EAM (force field) run on wolfram [Pm-3n, #223], ε = +1% along [110], all other strain components zero finished: lowest zone-center optical phonon frequency (negative if imaginary) = 93.94 cm-1
r2SCAN+D3(BJ) run on KSnFI2 [P2_1/m, #11], +3% equibiaxial strain in (001) finished: lowest zone-center optical phonon frequency (negative if imaginary) = 32.70 cm-1
HSE06 hybrid DFT run on Hf3C2N [P-3m1, #164] finished: lowest zone-center optical phonon frequency (negative if imaginary) = 103.2 cm-1
DFT (PBEsol) run on LaNi4Zn [Cmmm, #65] finished: lowest zone-center optical phonon frequency (negative if imaginary) = 90.47 cm-1